{"compound": "CaAcAsTe", "space_group": "R3m", "method": "r2SCAN+rVV10", "mean Bader basin volume (Ca) [Å³]": 15.0, "mean Bader basin volume (Ac) [Å³]": 26.9, "mean Bader basin volume (As) [Å³]": 41.1, "mean Bader basin volume (Te) [Å³]": 47.8}
{"compound": "Nb3Mn3ZnSi2", "space_group": "P-62m", "method": "r2SCAN", "largest atomic moment [μB]": 3.30, "magnetisation [T]": 0.72, "size of the spin polarisation at Fermi level [%]": 24, "lead of parallel spins over the best other order [meV per magnetic atom]": 31}
{"compound": "Zr4InN2S", "space_group": "P-6m2, No. 187", "system": "in the Zr4InC2S lattice", "method": "r2SCAN+D3(BJ)-ATM", "density of states within about 0.2 eV of the Fermi level [states/eV per atom]": 0.406}
{"compound": "PuC10O2N2H10Cl4", "space_group": "P-1, No. 2", "method": "r2SCAN+rVV10", "elastic constant (C45) [GPa]": 1.7, "elastic constant (C46) [GPa]": 6.4, "elastic constant (C56) [GPa]": 0.4}
{"compound": "Ag2SO4(011)/Si3Ge(110) [diamond structure (100)]", "method": "r2SCAN+rVV10", "work of separation [J/m²]": 1.58, "shortest distance across [Å]": 1.74, "interface dipole [eV]": -0.21}
{"compound": "Hf3NiPd3As4", "space_group": "Pm, No. 6", "system": "calculated at 600 K", "method": "r2SCAN", "median free path (heat carriers) [nm]": 19, "median speed (heat carriers) [km/s]": 2.2, "median lifetime (heat carriers) [ps]": 7.6}
{"compound": "Ga2GeCl8", "space_group": "C2/m, No. 12", "method": "r2SCAN+rVV10", "quadrupole coupling size (Ge) [MHz]": 9.90, "highest NQR line (Ge) [MHz]": 1.65}
{"compound": "V4CoRh4", "space_group": "I4/mmm, No. 139", "method": "r2SCAN", "density [g/cm³]": 9.42}
{"compound": "ordered AgTe0.5S0.5", "space_group": "Cm, No. 8", "method": "r2SCAN+rVV10", "electrons per atom (filled shells, S 3p)": 4.6, "band centre from the valence band top (filled shells, S 3p) [eV]": -3.51}
{"compound": "ordered Mg0.5Hg0.5Te", "space_group": "P3m1, No. 156", "method": "r2SCAN+rVV10", "electron mass (in the ab plane) [m_e]": 0.069, "electron mass (along c) [m_e]": 0.13}
{"compound": "YMgInGe2", "space_group": "P3m1, No. 156", "method": "r2SCAN", "plasma frequency [eV]": 1.33, "rms Fermi velocity [×10⁵ m/s]": 4.12, "resistivity times mean free path [×10⁻¹⁶ Ω m²]": 126, "lowest plasma frequency [eV]": 1.25, "highest plasma frequency [eV]": 1.48, "resistivity times mean free path along best axis [×10⁻¹⁶ Ω m²]": 111}
{"compound": "YCu5(0001)/AlInAs2(001) [zincblende (100)]", "method": "r2SCAN+rVV10", "shortest distance across [Å]": 2.34, "interface dipole [eV]": 0.237}
{"compound": "tetragonal Na3PS4", "method": "r2SCAN+rVV10", "bulk modulus [GPa]": 29}
{"compound": "ordered Sc0.6Ga0.4N", "space_group": "I-4m2, No. 119", "method": "SevenNet-l3i5 (machine-learned potential)", "formation energy [eV per atom]": -1.15}
{"compound": "Cd0.5Mg0.5Te/MgTe on Hg0.25Mg0.75Te(001)", "method": "HSE06 + spin-orbit coupling", "electron barrier from the first layer into the second [eV]": 0.544, "hole barrier from the first layer into the second [eV]": 0.357, "calculated first layer's gap [eV]": 2.09, "calculated second layer's gap [eV]": 2.99}
{"compound": "ZnAl2S4", "space_group": "Fd-3m", "system": "N on S's site", "method": "r2SCAN with HSE06 band edges", "remark": "further charges may be stable", "transition level above valence band (0/-1) [eV]": 0.69, "transition level below conduction band (0/-1) [eV]": 2.74}
{"compound": "Cs2Cu2CrS4", "space_group": "P4_2/mcm, No. 132", "method": "r2SCAN", "electrons per atom (filled shells, S 3p)": 4.9, "band centre from the valence band top (filled shells, S 3p) [eV]": -3.59}
{"compound": "La2Zn3Al", "space_group": "Fmmm", "method": "r2SCAN", "resistivity times mean free path along worst axis [×10⁻¹⁶ Ω m²]": 25.5, "spin polarisation of current [%]": 14}
{"compound": "Mg5PdZn4", "space_group": "P4/mmm, No. 123", "method": "r2SCAN", "colour CIELAB (L*)": 93, "colour CIELAB (a*)": 0.00, "colour CIELAB (b*)": 4, "colour CIELAB (C*)": 4}
{"compound": "H-NdBO3", "system": "calculated at 600 K", "method": "r2SCAN", "lattice thermal conductivity (a) [W/(m K)]": 1.6, "lattice thermal conductivity (b) [W/(m K)]": 1.5, "lattice thermal conductivity (c) [W/(m K)]": 1.6}
{"compound": "Li2NbO3", "space_group": "Immm, No. 71", "method": "PBEsol+DMFT at 600 K", "magnetic ions' share of the states at the poorer edge of the gap by DMFT, taken as 0 if there is no gap or a wide band sets it [%]": 0.00}
{"compound": "TaMo6", "space_group": "R-3m, No. 166", "method": "OFR2", "volume [Å³ per atom]": 15.7}
{"compound": "BaSr3O3", "space_group": "Imm2", "system": "-0.5% biaxial strain in the (001) plane", "method": "PBEsol", "calculated band gap [eV]": 0.29}
{"compound": "PdN2O2", "space_group": "R-3m, No. 166", "method": "r2SCAN+rVV10", "quadrupole coupling size (O) [MHz]": 3.82, "highest NQR line (O) [MHz]": 1.14}